Ru4GeSi3 (space group R3)
functional: DFT-PBE
cell volume V (hexagonal axes): 327.6 Å³
number of formula units Z: 3

NbMo (space group R-3m)
functional: WC
unit cell volume (hexagonal axes): 101.0 Å³
number of formula units Z: 3

wurtzite-stannite Cu₂CdSiS₄
functional: DFT-PBE
unit cell volume (16 atoms): 313.4 Å³

orthorhombic bismuth beryllium chloride (BiBeCl₅) (space group Pbcm)
functional: r2SCAN+rVV10
unit cell volume: 763.8 Å³
number of formula units Z: 4
volume per atom: 27.28 Å³